Calculated properties

Task: estimate the r2SCAN meta-GGA result for orthorhombic Au₂CuCa₂ (Immm).
Answer: N(EF) including spin-orbit coupling 0.41 per eV per atom

Q: What does r2SCAN meta-GGA give for orthorhombic Zn₂IrSc₃ (Cmmm)?
A: The N(EF) including spin-orbit coupling is 0.60 per eV per atom and the cohesive energy Ec including the spin-orbit interaction is 4.22 eV atom⁻¹.

Q: What does r2SCAN meta-GGA give for tetragonal Au₅ZrMg₄ (P4/mmm)?
A: The N(EF) including spin-orbit coupling is 0.34 per eV per atom.

Task: estimate the r²SCAN+rVV10 result for tetragonal SnAg₃Te₄ (I-42m).
Answer: N(EF) including spin-orbit coupling 0.49 per eV per atom

Task: estimate the r2SCAN meta-GGA result for tetragonal Fe₂RaP₂ (I4/mmm).
Answer: N(EF) including spin-orbit coupling 0.10 per eV per atom

Q: What does r2SCAN meta-GGA give for tetragonal AmCuOTe (P4/nmm)?
A: The N(EF) including spin-orbit coupling is 0.72 per eV per atom.

Q: What does r2SCAN meta-GGA give for Ta4V2C3S3 (C2/c)?
A: The N(EF) including spin-orbit coupling is 0.38 per eV per atom and the cohesive energy Ec including the spin-orbit interaction is 6.76 eV atom⁻¹.

Task: estimate the r2SCAN meta-GGA result for cubic ZnCuPtPd (F-43m).
Answer: N(EF) including spin-orbit coupling 0.17 per eV per atom

Task: estimate the r2SCAN meta-GGA result for monoclinic PtPd₂Sb₄ (C2/m).
Answer: N(EF) including spin-orbit coupling 0.36 per eV per atom

Task: estimate the r2SCAN meta-GGA result for cubic Ta₄Ba₃O₁₂ (Im-3m).
Answer: N(EF) including spin-orbit coupling 0.18 per eV per atom

Task: estimate the r2SCAN meta-GGA result for tetragonal Ga₂PtRu (P4/mmm).
Answer: N(EF) including spin-orbit coupling 0.25 per eV per atom

Q: What does r2SCAN meta-GGA give for orthorhombic AlAu₃Y₄ (Pmm2)?
A: The N(EF) including spin-orbit coupling is 0.69 per eV per atom.

Task: estimate the r2SCAN meta-GGA result for monoclinic Au₃CuSr₃ (C2/m).
Answer: N(EF) including spin-orbit coupling 0.56 per eV per atom

Q: What does r2SCAN meta-GGA give for monoclinic IrY₄SeS₂ (P2/m)?
A: The N(EF) including spin-orbit coupling is 0.57 per eV per atom.

Task: estimate the r2SCAN meta-GGA result for hexagonal Mg₁₄SiSb (P-6m2).
Answer: N(EF) including spin-orbit coupling 0.37 per eV per atom

Q: What does r2SCAN meta-GGA give for Na4Mn3PaSe8 (R-3m)?
A: The N(EF) including spin-orbit coupling is 0.21 per eV per atom.

Q: What does r2SCAN meta-GGA give for tetragonal ZnPtIrZr (I-4m2)?
A: The N(EF) including spin-orbit coupling is 0.30 per eV per atom and the cohesive energy Ec including the spin-orbit interaction is 5.49 eV atom⁻¹.

Task: estimate the r2SCAN meta-GGA result for orthorhombic Ir₅Rh₆Co (Immm).
Answer: N(EF) including spin-orbit coupling 1.04 per eV per atom and cohesive energy Ec including the spin-orbit interaction 5.69 eV atom⁻¹

Task: estimate the r2SCAN meta-GGA result for tetragonal TaSe₄ (P4/mcc).
Answer: N(EF) including spin-orbit coupling 0.24 per eV per atom

Task: estimate the r²SCAN+rVV10 result for rhombohedral PaOICl (R3m).
Answer: N(EF) including spin-orbit coupling 0.10 per eV per atom

Task: estimate the r2SCAN meta-GGA result for tetragonal MnW₂B₂ (P4/mbm).
Answer: N(EF) including spin-orbit coupling 0.34 per eV per atom and cohesive energy Ec including the spin-orbit interaction 6.58 eV atom⁻¹

Q: What does r2SCAN meta-GGA give for rhombohedral Ti₂SbS (R3m)?
A: The N(EF) including spin-orbit coupling is 0.65 per eV per atom.

Task: estimate the r2SCAN meta-GGA result for orthorhombic AuPt₃Ba₄ (Pmm2).
Answer: N(EF) including spin-orbit coupling 0.33 per eV per atom

Task: estimate the r2SCAN meta-GGA result for tetragonal AuRh₅Mg₂B₂ (P4/mbm).
Answer: N(EF) including spin-orbit coupling 0.40 per eV per atom

Task: estimate the r2SCAN meta-GGA result for hexagonal SnAl₅CaBa₄ (P-6m2).
Answer: N(EF) including spin-orbit coupling 0.22 per eV per atom

Task: estimate the r2SCAN meta-GGA result for orthorhombic Al₁₀Os₂Lu (Cmcm).
Answer: N(EF) including spin-orbit coupling 0.27 per eV per atom and cohesive energy Ec including the spin-orbit interaction 4.76 eV atom⁻¹

Q: What does r2SCAN meta-GGA give for tetragonal AlZn₃Pt₂Li₂ (P-4m2)?
A: The N(EF) including spin-orbit coupling is 0.28 per eV per atom and the cohesive energy Ec including the spin-orbit interaction is 3.34 eV atom⁻¹.

Task: estimate the r2SCAN meta-GGA result for Yb2CuOsO6 (C2/m).
Answer: N(EF) including spin-orbit coupling 1.18 per eV per atom

Task: estimate the r²SCAN+rVV10 result for trigonal Ti₂CrTe₆ (P-3m1).
Answer: N(EF) including spin-orbit coupling 0.43 per eV per atom

Task: estimate the r2SCAN meta-GGA result for Ca8PtAu2 (C2/m).
Answer: N(EF) including spin-orbit coupling 0.64 per eV per atom

Task: estimate the r2SCAN meta-GGA result for tetragonal SnGaCu₂Ba (P4/nmm).
Answer: N(EF) including spin-orbit coupling 0.49 per eV per atom

Q: What does r2SCAN meta-GGA give for hexagonal Pt₂Ni₆LaCaB₂ (P6/mmm)?
A: The N(EF) including spin-orbit coupling is 0.39 per eV per atom and the cohesive energy Ec including the spin-orbit interaction is 5.15 eV atom⁻¹.